Calculated properties

When a Cu3Sb/Al2O3 gate stack is calculated with DFT-r2SCAN (remark: a learned potential made the glass), the work function of the parted electrode is 4.444 eV and the unrelaxed work of separation is 0.360 J/m².

We ran DFT-r2SCAN on an AlZr/Al2O3 gate stack (remark: a learned potential made the glass) and found that its work function of the parted electrode is 3.706 eV and its unrelaxed work of separation is 2.004 J/m².

When a crystalline Hf3WC4/ZrO2 gate stack is calculated with DFT-r2SCAN (remark: a learned potential made the glass), the work function of the parted electrode is 3.205 eV and the unrelaxed work of separation is 2.331 J/m².

We ran DFT-r2SCAN on a Ni3Mo/HfO2 gate stack (remark: a learned potential made the glass) and found that its work function of the parted electrode is 4.382 eV and its unrelaxed work of separation is 2.082 J/m².

We ran DFT-r2SCAN on BaTi on amorphous Al2O3 (remark: a learned potential made the glass) and found that its work function of the parted electrode is 2.35 eV and its unrelaxed work of separation is 2.49 J/m².